Pt1 Rh3 Ru2 in Cmcm by r2SCAN meta-GGA → optical dielectric constant (real part, 633 nm) -33, Im(ε) at 633 nm 34
Ni2 Sn1 Tb2 in Immm by r2SCAN meta-GGA → optical dielectric constant (real part, 633 nm) -1.5, Im(ε) at 633 nm 20